1. La3 Pt2 Zn9 (space group Immm): r²SCAN energy above the convex hull 53 meV/atom, cohesive energy 3.15 eV per atom, Fermi-level density of states 0.42 per eV per atom, bare linear specific-heat coefficient γ_b 13.9 mJ/(mol K²), calculated density 8.71 g/cm3, DFT+SOC formation energy -0.539 eV per atom
2. CuNb2S5O (space group P1): PBEsol+DMFT Sommerfeld coefficient γ 5.940 mJ/(mol K²)
3. CaNiSn4 (space group Cmcm): r²SCAN energy above the convex hull 62 meV/atom, cohesive energy 3.58 eV per atom, Fermi-level density of states 0.42 per eV per atom, bare linear specific-heat coefficient γ_b 5.88 mJ/(mol K²), calculated density 6.63 g/cm3, DFT+SOC formation energy -0.283 eV per atom
4. C1 Ru2 Ta4 (space group Fd3̄m): r²SCAN, quasi-harmonic to first order, at constant pressure, with the electrons' part, if any r2SCAN-calculated heat capacity Cp at room temperature 162.4 J/(mol K)
5. C2 O1 Zr8 (space group C2/m): r²SCAN energy above the convex hull 62 meV/atom, cohesive energy 6.68 eV per atom, Fermi-level density of states 0.48 per eV per atom, bare linear specific-heat coefficient γ_b 12.3 mJ/(mol K²), calculated density 6.40 g/cm3
6. Bi7Sb3 (space group R3m): r²SCAN+rVV10 energy above the convex hull 12 meV/atom, cohesive energy 2.62 eV per atom, Fermi-level density of states 0.09 per eV per atom, bare linear specific-heat coefficient γ_b 2.1 mJ/(mol K²), calculated density 8.88 g/cm3, DFT+SOC formation energy 0.021 eV per atom
7. Mg1 N6 Ti5 (space group C2/m): r²SCAN energy above the convex hull 0.0 meV/atom, cohesive energy 6.32 eV per atom, Fermi-level density of states 0.34 per eV per atom, bare linear specific-heat coefficient γ_b 9.5 mJ/(mol K²), calculated density 5.07 g/cm3
8. Ti3VAl2N2 (space group P-6m2): PBEsol+DMFT Sommerfeld coefficient γ 14.240 mJ/(mol K²)
9. B3 Be21 Fe4 (space group R3̄m): r²SCAN, harmonic upper edge divided by lower edge of the lowest-frequency gap in the r2SCAN phonon spectrum (set to 1 without a gap) 1, zero-point vibrational energy (ZPVE) from the r2SCAN meta-GGA 91.6 meV/atom, vibrational entropy S_vib at 298 K (r2SCAN) 308 J/(mol K)
10. Au1 Hf1 Zn2 (space group P4/mmm): r²SCAN energy above the convex hull 109 meV/atom, cohesive energy 3.44 eV per atom, Fermi-level density of states 0.59 per eV per atom, bare linear specific-heat coefficient γ_b 5.60 mJ/(mol K²), calculated density 12.42 g/cm3, DFT+SOC formation energy -0.278 eV per atom
11. Al1 Am3 O5 (space group I4/mcm): r²SCAN energy above the convex hull 53 meV/atom, cohesive energy 5.80 eV per atom, Fermi-level density of states 0.64 per eV per atom, bare linear specific-heat coefficient γ_b 13.59 mJ/(mol K²), calculated density 11.13 g/cm3, DFT+SOC formation energy -3.049 eV per atom
12. Sr2ZnGe2OS6 (space group P-421m): r²SCAN+rVV10, harmonic, at constant volume harmonic heat capacity C_V at 298 K (r2SCAN) 264 J/(mol K)
13. Sc1 Ti1 Zn6 (space group P6̄m2): r²SCAN energy above the convex hull 39 meV/atom, cohesive energy 2.46 eV per atom, Fermi-level density of states 0.37 per eV per atom, bare linear specific-heat coefficient γ_b 7.04 mJ/(mol K²), calculated density 6.63 g/cm3
14. VWPt14 (space group P4/mmm): r²SCAN energy above the convex hull 24 meV/atom, cohesive energy 6.01 eV per atom, Fermi-level density of states 0.95 per eV per atom, bare linear specific-heat coefficient γ_b 36.0 mJ/(mol K²), calculated density 20.32 g/cm3, DFT+SOC formation energy -0.227 eV per atom
15. melt-quenched amorphous ZnSnInWOx (Zn:Sn:In:W = 36:31:20:13): r²SCAN+rVV10 (remark: a learned potential made the glass) vibrational entropy at 300 K 2.60 k_B per atom, zero-point energy 65.3 meV/atom
16. Mn8 N1, (111) thin film, about 8 Å thick, with nickel in place of the outermost manganese: PBEsol+DMFT Sommerfeld coefficient γ 53.046 mJ/(mol K²)
17. Ga6 Mg1 Sr12 (space group Im3̄): r²SCAN energy above the convex hull 69 meV/atom, cohesive energy 2.39 eV per atom, Fermi-level density of states 0.70 per eV per atom, bare linear specific-heat coefficient γ_b 31.5 mJ/(mol K²), calculated density 3.34 g/cm3
18. Ca2 Fe1 O6 Pd1 (space group C2/m): r²SCAN+U energy above the convex hull 63 meV/atom, Fermi-level density of states 0.38 per eV per atom, bare linear specific-heat coefficient γ_b 9.0 mJ/(mol K²), calculated density 5.00 g/cm3
19. Ga6 Mg1 Ni6 (space group Immm): r²SCAN energy above the convex hull 37 meV/atom, cohesive energy 3.95 eV per atom, Fermi-level density of states 0.47 per eV per atom, bare linear specific-heat coefficient γ_b 14.4 mJ/(mol K²), calculated density 7.78 g/cm3
20. Cu1 Mn3 Pd12 (space group P4/mmm): r²SCAN energy above the convex hull 9 meV/atom, cohesive energy 4.21 eV per atom, Fermi-level density of states 0.88 per eV per atom, bare linear specific-heat coefficient γ_b 33.4 mJ/(mol K²), calculated density 10.64 g/cm3
21. Ta1 Ti1 W4 (space group C2/m), -1.6% uniaxial deformation along [010]: PBEsol+DMFT Sommerfeld coefficient γ 9.312 mJ/(mol K²)
22. Hf2 La2 O5 S2 (space group I4/mmm): r²SCAN phonon entropy at 50 K 20 J/(mol K), phonon entropy at 100 K 74 J/(mol K), phonon entropy at 200 K 185 J/(mol K), phonon entropy at 298 K 270 J/(mol K), phonon entropy at 600 K 443 J/(mol K), phonon entropy at 1000 K 579 J/(mol K)
23. Ca2 Ni1 Sn8 (space group P4/mmm): r²SCAN energy above the convex hull 97 meV/atom, cohesive energy 3.41 eV per atom, Fermi-level density of states 0.36 per eV per atom, bare linear specific-heat coefficient γ_b 9.3 mJ/(mol K²), calculated density 6.61 g/cm3, DFT+SOC formation energy -0.240 eV per atom
24. β-SnB₄O₇: r²SCAN phonon entropy at 50 K 8 J/(mol K), phonon entropy at 100 K 28 J/(mol K), phonon entropy at 200 K 77 J/(mol K), phonon entropy at 298 K 128 J/(mol K), phonon entropy at 600 K 269 J/(mol K), phonon entropy at 1000 K 402 J/(mol K)